Computed values

| compound | symmetry | system | method | remark | result |
|---|---|---|---|---|---|
| Co3FeY2 | P6_3/mmc, #194 | - | r2SCAN + SOC | - | anisotropy constant K -0.50 MJ/m³; MCA energy -0.074 meV per magnetic atom; spin magnetization 0.70 T |
| Cu2SnTi | Pmmn, #59 | - | r2SCAN | - | V/N 15.7 Å³/atom |
| AgAuO4Pd | Imma, #74 | - | r2SCAN shifted to the HSE06 gap | - | refractive index n (λ → ∞) 3.19; high-frequency dielectric constant ε_∞ 10.1; refractive index at a wavelength of 589 nm 3.40; long-wavelength Δn 0.399; optical anisotropy Δn (589 nm) 0.689; photon energy hν at the 1 per micron onset of direct absorption 1.36 eV |
| GaNaO6Si2 | C2/c, #15 | - | r2SCAN | - | Ga quadrupolar coupling magnitude 3.99 MHz; position of the highest-frequency peak in the gallium NQR spectrum 2.00 MHz; V_zz at the Si nucleus -3.09 ×10²¹ V/m²; (V_xx − V_yy)/V_zz at the Si site 0.18 |
| IrLa4Pd2 | C2/m, #12 | - | r2SCAN | - | width of the hyperbolic region 0.00 eV; average interband contribution to Im(ε) in the 800–2500 nm range 31 |
| Ta4W | R-3m, #166 | -4.5% strain applied along the [11-20] axis | PBEsol | - | min. optical phonon freq. at Γ (imag. as negative) 128.1 cm-1 |
| SmRhGe | Pnma | - | r2SCAN | - | plasma energy 2.99 eV; root-mean-square Fermi velocity 3.68 ×10⁵ m/s; λ × ρ_0 21.1 ×10⁻¹⁶ Ω m²; minimum plasma frequency 2.70 eV; ω_p,max 3.38 eV; product of resistivity and electron mean free path along the most favourable axis 15.9 ×10⁻¹⁶ Ω m² |
| MoNb6Pt | I4/mmm, #139 | - | r2SCAN | - | plasma energy 4.73 eV; root-mean-square Fermi velocity 4.28 ×10⁵ m/s; λ × ρ_0 11.4 ×10⁻¹⁶ Ω m²; minimum plasma frequency 4.05 eV; ω_p,max 5.03 eV; product of resistivity and electron mean free path along the most favourable axis 10.1 ×10⁻¹⁶ Ω m² |
| CsZnI3 | C2/m | - | HSE06 | - | computed band gap E_g 4.27 eV |
| TiCo4Ga | F-43m | on the lattice of LuCo4Ga | mBEEF | doubtful | net spin moment 0.83 Bohr magnetons per atom |
| AgYGaSn | Pmmm | - | MACE-MPA-0 (machine-learned potential) | - | formation enthalpy -0.45 eV per atom |
| MgPdZr4 | P4/mmm, #123 | - | r2SCAN | - | V_zz at the Mg nucleus -0.16 ×10²¹ V/m²; (V_xx − V_yy)/V_zz at the Mg site 0.00; Mg quadrupolar coupling magnitude 0.774 MHz; position of the highest-frequency peak in the magnesium NQR spectrum 0.232 MHz; V_zz at the Pd nucleus -7.30 ×10²¹ V/m²; (V_xx − V_yy)/V_zz at the Pd site 0.00 |
| B4Nb2Zr | Immm, #71 | - | r2SCAN | - | V_zz at the Zr nucleus 2.95 ×10²¹ V/m²; (V_xx − V_yy)/V_zz at the Zr site 0.04; Zr quadrupolar coupling magnitude 12.5 MHz; position of the highest-frequency peak in the zirconium NQR spectrum 3.76 MHz; V_zz at the Nb nucleus 4.41 ×10²¹ V/m²; (V_xx − V_yy)/V_zz at the Nb site 0.01 |
| Pb2CuO2IBr | Cm | - | HSE06 | - | computed smallest direct band-gap energy E_g,dir 1.84 eV |
| Ti6InGa | P-6m2 | - | PBEsol | - | min. optical phonon freq. at Γ (imag. as negative) 109.0 cm-1 |
| Nb2Se4Tl3 | R3m, #160 | - | r2SCAN+rVV10 | - | net spin moment 0.00 Bohr magnetons per atom |
| Aurivillius-phase BaBi2Nb2O9 | - | - | r2SCAN | - | mean Ba Bader volume 20.1 Å³; mean Bi Bader volume 19.0 Å³; mean Nb Bader volume 8.9 Å³; mean O Bader volume 12.9 Å³ |
| BaAl4S7 | Pmn21 | Si on Al's site, site 4b at 0.12 0.67 0.4, in the growth that favours it most | r2SCAN with HSE06 band edges | - | E_form at the VBM (q = +1) -1.75 eV; E_form at the VBM (q = 0) 1.22 eV; E_form at the VBM (q = -1) 4.64 eV |
| BaGa2In2 | I4/mmm, #139 | pressurized to 6 GPa | HSEsol+SOC | without LO-TO splitting | ω_max(Γ) 259 cm-1 |
| Br6GeSn2 | P-31m, #162 | - | r2SCAN+rVV10 | - | D_calc 4.503 g/cm3; average nearest-neighbor distance ⟨d_NN⟩ 2.865 Å; lattice parameter a 7.269 Å; c-axis lattice parameter 6.362 Å; average distance d_avg from Sn to the 6 nearest atoms 2.988 Å |
| AsNaO5Pd | C2/c, #15 | - | r2SCAN | - | V/N 11.8 Å³/atom |
| InPt5 | Cmmm, #65 | - | r2SCAN | - | width of the hyperbolic region 0.00 eV; average interband contribution to Im(ε) in the 800–2500 nm range 56 |
| wurtz-stannite Cu2MgS4Si | - | -2.4% (010) biaxial strain | r2SCAN | - | static relative permittivity 8.0 |
| BrFPb | P4/nmm, #129 | - | r2SCAN | - | V_zz at the Pb nucleus 8.87 ×10²¹ V/m²; (V_xx − V_yy)/V_zz at the Pb site 0.00; V_zz at the Br nucleus -6.89 ×10²¹ V/m²; (V_xx − V_yy)/V_zz at the Br site 0.00; Br quadrupolar coupling magnitude 51.4 MHz; position of the highest-frequency peak in the bromine NQR spectrum 25.7 MHz |
| ordered Ta0.5Nb0.5N | P3m1, #156 | - | PET-MAD-S 1.6 (machine-learned potential) | without LO-TO splitting | ω_max(Γ) 685 cm-1 |
| C15 Fe2Y(100) | Fd-3m, #227 | terminated by half a plane of Y, with 2 Fe beneath | r2SCAN | - | local moment on the yttrium atoms nearest the surface 0.48 Bohr magnetons; local moment on the iron atoms nearest the surface 2.77 Bohr magnetons |
| Ca3GaGe3 | Imm2, #44 | - | r2SCAN | - | V_zz at the Ga nucleus -1.83 ×10²¹ V/m²; (V_xx − V_yy)/V_zz at the Ga site 0.47; Ga quadrupolar coupling magnitude 7.58 MHz; position of the highest-frequency peak in the gallium NQR spectrum 3.93 MHz |
| ordered Hf0.5Zr0.5O2 | Pc, #7 | hydrogen–hydrogen complex (H(i)–H(i)), ordered alloy phase | PBE0 | - | (2+/0) CTL above the VBM 4.19 eV; (0/2-) CTL above the VBM 4.36 eV |
| Cs2RbBiF6 | Fm-3m | - | r2SCAN | - | formation enthalpy -2.82 eV per atom |
| CrFe4Pt | F-43m, #216 | - | r2SCAN | - | lightness (L*) 79; redness (a*) 3; b* (CIELAB color) -2; CIE 1976 a,b chroma 3 |
| InOY3 | P4/nmm, #129 | - | r2SCAN | - | lightness (L*) 77; redness (a*) -2; b* (CIELAB color) 9; CIE 1976 a,b chroma 9 |
| P63/mmc Mg3BN3(10-12) on I4/mmm Ca2ZnN2(001) | - | - | r2SCAN+rVV10 | - | minimum distance across the interface d_min 2.04 Å |